Simulation summary

Ag1 Bi1 In1 (Imm2, orthorhombic); DFT-PBEsol; cell volume V (Z = 2): 144.5 Å³
monoclinic copper niobate (P21/c, monoclinic); DFT (r2SCAN); cell volume V (36 atoms): 410.8 Å³
Fe1 In5 Y1 (P4/mmm, tetragonal); DFT (r2SCAN) (remark: not the ground state); cell volume V (Z = 1): 160.4 Å³; volume per atom: 22.91 Å³
Ba1 Ge3 Mg4 (P4/mmm, tetragonal); r2SCAN+rVV10; cell volume V (8 atoms): 185.6 Å³
Y4S (R-3m); DFT (r2SCAN); cell volume V (hexagonal axes, 15 atoms): 442.7 Å³
Cu1 Fe1 O4 Si1 (Pnma, orthorhombic); PBE+U; cell volume V (Z = 4): 317.8 Å³; volume per atom: 11.35 Å³
Al1 Ga5 In2 (P-1, triclinic); DFT (r2SCAN); cell volume V (8 atoms): 164.2 Å³; volume per atom: 20.52 Å³
HfPtNi4 (F-43m); DFT-PBEsol; cell volume V: 296.4 Å³; number of atoms in the cell: 24; volume per atom: 12.35 Å³
Lu1 O3 Ti1 (R32, rhombohedral); DFT (r2SCAN); cell volume V (hexagonal axes): 363.9 Å³; number of formula units Z: 6; volume per atom: 12.13 Å³
GaCl2I (C2/m); DFT (LDA); cell volume V (16 atoms): 491.1 Å³; volume per atom: 30.70 Å³
Na1 O6 Pb2 Ru1 (R3, rhombohedral); MACE-MPA-0 (machine-learned potential); cell volume V (hexagonal axes, Z = 3): 435.3 Å³
Cu4 Ge1 Zn1 (Cmcm, orthorhombic); DFT (r2SCAN); cell volume V: 317.8 Å³; number of formula units Z: 4
Co2 O5 S1 (I41/amd, tetragonal); r2SCAN+U+rVV10; cell volume V: 359.0 Å³; number of formula units Z: 4; volume per atom: 11.22 Å³
Hf4N5 (C2/m); DFT-PBE; cell volume V: 232.7 Å³; number of formula units Z: 2
HfTi6Sn (Amm2); DFT (r2SCAN); cell volume V (Z = 2): 295.5 Å³
Hf1 Mo1 S4 (P-4m2, tetragonal); DFT-PBEsol; cell volume V (Z = 1): 109.3 Å³